Calculations on Cl6PdS2 [P-1] (pressurized to 1 GPa) with HSE06+D3 yield a lowest optical phonon at the zone centre (negative if imaginary) of 55.38 cm⁻¹. Calculations on K_Ba in Ba2GaGeN [P2_1/m] (Wyckoff 2e, x = 0.19, y = 0.25, z = 0.38) with r2SCAN+rVV10 with HSE06 band edges yield a transition level above valence band (0/-1) of 0.01 eV and a transition level below conduction band (0/-1) of 0.38 eV. With r2SCAN with HSE06 band edges, we obtain for O_i in Cd2Na14O9 [P-3] a transition level above valence band (+1/0) of 0.59 eV, a transition level below conduction band (+1/0) of 2.29 eV, a transition level above valence band (0/-1) of 2.75 eV and a transition level below conduction band (0/-1) of 0.14 eV. Calculations on the orthorhombic NiSi(001)/cubic TmIn3(100) interface with r2SCAN+rVV10 yield a work of separation of 2.38 J/m², a shortest distance across of 2.61 Å and a contact potential of 0.87 eV. Calculations on CaFe2PSi [I4mm] with r2SCAN yield a nearest neighbours (Fe–Si) of 2.37 Å, a nearest neighbours (Si–P) of 2.37 Å and a nearest neighbours (Ca–P) of 2.96 Å. With r2SCAN, we obtain for BiIrO8Zn2 [Cmmm] an electrons per atom (filled shells, Bi 6s) of 1.1, a band centre from the Fermi level (filled shells, Bi 6s) of -9.12 eV, an electrons per atom (filled shells, Bi 6p) of 1.1, a band centre from the Fermi level (filled shells, Bi 6p) of -4.44 eV, an electrons per atom (filled shells, Zn 3d) of 9.9 and a band centre from the Fermi level (filled shells, Zn 3d) of -4.78 eV. Calculations on Ta4Co5As5 [I-4] with r2SCAN with HSE06 band edges yield a p type limit above valence band of 0.77 eV and a n type limit below conduction band of -0.06 eV. With PBEsol, we obtain for ordered SrSe0.8Te0.2 [Immm] (ε_[001] = +3.6%, uniaxial) a volume of 31.5 Å³/atom. With AMSET without the carriers' screening of phonons (r2SCAN's bands fitted to HSE06's, with spin-orbit coupling), we obtain for half-Heusler FeSbTa (temperature: 900, bands: hse06, carriers: holes, doping: 19) a Seebeck coefficient with 10¹⁹ holes per cm³ at 900 K by AMSET of 602 μV/K, a peak power factor with holes at 900 K by AMSET of 86.3 μW/(cm K²), a peak power factor with holes at 900 K by AMSET along the best axis of 86.3 μW/(cm K²), a ratio of the best axis's peak power factor with holes at 900 K by AMSET to the worst axis's at that doping of 1.0 and a peak figure of merit with holes at 900 K for an assumed lattice of 2.69. With r2SCAN with HSE06 band edges, we obtain for interstitial Sn in Ca2SnO4 [Pbam] (in the growth that favours it most) (remark: further charges may be stable) a formation energy with Fermi level at valence band top (charge -2) of 13.88 eV. With r2SCAN+U, we obtain for Cl2F2K2Ni [C2/m] an energy above hull of 57 meV/atom and a density of 2.88 g/cm³. With r2SCAN+SOC, we obtain for HfTi2Zn3 [P4/mmm] a theoretical band gap of 0.00 eV. Calculations on ordered Cs1.5Na0.5MoS4 [P-3m1] with r2SCAN+rVV10 yield a mean Bader charge (Cs) of 0.84 e, a mean Bader charge (Na) of 0.87 e, a mean Bader charge (Mo) of 1.65 e and a mean Bader charge (S) of -0.84 e. Calculations on n-type carriers in Bi2Se2Te [R3m] with r2SCAN + spin-orbit coupling (remark: The undoped crystal's own electrons and holes change the coefficient by 10 μV/K or more up to 10¹⁸ per cm³ at 300 K, up to 10¹⁹ at 600 K and up to 10²⁰ at 900 K, and the second set's often at heavier doping and lower temperature too. Those values hang on the gap, and on giving electrons and holes the same relaxation time. r2SCAN usually makes a gap too narrow. HSE06 gives these bands a gap of 0.05 eV) yield a highest power factor over relaxation time (300 K) of 2.4 ×10¹⁰ W/(m K² s), a highest power factor over relaxation time (600 K) of 7.5 ×10¹⁰ W/(m K² s) and a highest power factor over relaxation time (900 K) of 18 ×10¹⁰ W/(m K² s). With r2SCAN, we obtain for Ga4InMgS8 [F-43m] (ε_[111] = -2%, uniaxial) a lowest optical phonon at the zone centre (negative if imaginary) of 68.68 cm⁻¹. Calculations on BGa2In2Sb5 [I-4m2] with PBEsol yield a bulk modulus of 53 GPa. With r2SCAN+rVV10, we obtain for CsRb2Ag2Cl7 [I4/mmm] a wavelength (dip in reflectance) of 450 nm and a reflectance (dip in reflectance) of 1 %. With r2SCAN, we obtain for Ag2CaGa2Mg [P-3m1] a colour CIELAB (L*) of 78, a colour CIELAB (a*) of 11, a colour CIELAB (b*) of -3 and a colour CIELAB (C*) of 11. With r2SCAN+U, we obtain for Co2O7Pt2 [Fd-3m] a shear modulus of 90.0 GPa, a Young's modulus of 230 GPa, a Poisson ratio of 0.28, a density of 9.00 g/cm³, a hydrostatic bulk modulus of 172 GPa and a universal anisotropy index of 0.27. With r2SCAN, we obtain for Ba2O8Ti3 [C2/m] a nearest neighbours (Ti–O) of 1.92 Å and a nearest neighbours (Ba–O) of 2.55 Å. Calculations on GeLiMn2O6 [P1] with r2SCAN+U yield an energy above hull of 43 meV/atom and a density of 4.98 g/cm³. With r2SCAN+rVV10 with HSE06 band edges, we obtain for rhombohedral RbLaO2(0001) on top of tetragonal SnO2(100), fit 2 a valence offset (film less substrate) of 2.83 eV and a conduction offset (film less substrate) of 4.73 eV. Calculations on CoF6GaLi [P4_2nm] with r2SCAN+U yield an energy above hull of 0.0 meV/atom and a density of 4.27 g/cm³. With HSE06, we obtain for Zr_i⁰ in Ge2TaV2Zr [P4mm] (calculated in a cell of 24 atoms) a density of states within about 0.4 eV of the Fermi level of 0.398 states/eV per atom. Calculations on O4PtSrZn [P2/m] with PBEsol yield a mean electron effective mass of 1.24 m_e. Calculations on Cs2Li2Te4Zr [C222] with r2SCAN+rVV10 yield a nearest neighbours (Zr–Te) of 2.74 Å, a nearest neighbours (Li–Te) of 2.81 Å and a nearest neighbours (Cs–Te) of 3.97 Å. Calculations on N on O's site next to a vacancy of O in InGaZnO4 [P2/m] (an ordered alloy) with PBE0 (remark: the host may rearrange around N_O–v_O(+4); N_O–v_O(+4) may not be converged; the host may rearrange around N_O(+2)) yield a binding energy (positive if they attract) (N_O(+2) + v_O(+2) → N_O–v_O(+4)) of -0.29 eV. Calculations on the cubic Pb(100)/tetragonal NbAs(001) interface with r2SCAN+rVV10 yield a shortest distance across of 3.13 Å. Calculations on amorphous Ge19In16As5Se60 with r2SCAN+rVV10 (remark: a learned potential made the glass) yield a density of 4.87 g/cm³. Calculations on quadruple perovskite CeCu3Mn4O12 with r2SCAN yield a formation energy of -1.93 eV/atom. Calculations on ordered YIn0.5Al0.5 [P4/mmm] with r2SCAN yield a resistivity times mean free path along worst axis of 26.3 ×10⁻¹⁶ Ω m². With r2SCAN+U, we obtain for O12Sr4Ta3V [Im-3m] a net magnetic moment of 0.10 μB/atom.